Computed values

compound & space group & case & theory & thermoelectric power at 600 K and a carrier density of 1e+18 cm⁻³ [μV K⁻¹] & thermoelectric power at 600 K and a carrier density of 1e+19 cm⁻³ [μV K⁻¹] & thermoelectric power at 600 K and a carrier density of 1e+20 cm⁻³ [μV K⁻¹] & thermoelectric power at 600 K and a carrier density of 1e+21 cm⁻³ [μV K⁻¹] \\
\hline
ordered Sr0.8Ca0.2O & I4/m & electrons as charge carriers & HSE06 + SOC & -608 & -410 & -219 & -67 \\
Y3BiO6 & Cmc21 & electrons & r2SCAN + SOC & -603 & -406 & -216 & -73 \\